Calculated properties

We ran HSE06 on Pb2In [I4/mmm] and found that its unit-cell volume is 177.7 Å³ and its number of atoms in the cell is 6.